LuCuO₂ [No. 194] by DFT-r2SCAN -> Lu phonon band center 128 cm-1, Cu phonon band center 159 cm-1, O phonon band center 450 cm-1
Pd₂NbAl [No. 123] by DFT-r2SCAN -> Pd phonon band center 137 cm-1, Nb phonon band center 155 cm-1, Al phonon band center 289 cm-1
ZnTeO3 [Pbca] by DFT-r2SCAN -> Zn phonon band center 173 cm-1, Te phonon band center 183 cm-1, O phonon band center 421 cm-1
Y₃Sb₅O₁₂ [No. 217] by DFT-r2SCAN -> Y phonon band center 180 cm-1, Sb phonon band center 168 cm-1, O phonon band center 407 cm-1
RbSrCl₃ [No. 62] by r²SCAN+rVV10 -> Rb phonon band center 66 cm-1, Sr phonon band center 123 cm-1, Cl phonon band center 130 cm-1
ordered Ga₀.₇₅Al₀.₂₅Se [No. 186] by r²SCAN+rVV10 -> Ga phonon band center 172 cm-1, Al phonon band center 299 cm-1, Se phonon band center 151 cm-1
danburite (CaSi₂B₂O₈) by DFT-r2SCAN -> Ca phonon band center 192 cm-1, Si phonon band center 611 cm-1, B phonon band center 836 cm-1, O phonon band center 563 cm-1
MgHgO2 [R-3m] by DFT-r2SCAN -> Mg phonon band center 308 cm-1, Hg phonon band center 106 cm-1, O phonon band center 434 cm-1
RbBiS₂ [No. 166] by r²SCAN+rVV10 -> Rb phonon band center 82 cm-1, Bi phonon band center 73 cm-1, S phonon band center 187 cm-1
Sr₃Al₂Ge₂ [No. 71] by DFT-r2SCAN -> Sr phonon band center 103 cm-1, Al phonon band center 242 cm-1, Ge phonon band center 128 cm-1
YScN2 [R-3m] by DFT-r2SCAN -> Y phonon band center 202 cm-1, Sc phonon band center 251 cm-1, N phonon band center 435 cm-1
Ca₂CuO₃ (dicalcium cuprate) [No. 71] by DFT-r2SCAN -> Ca phonon band center 226 cm-1, Cu phonon band center 235 cm-1, O phonon band center 376 cm-1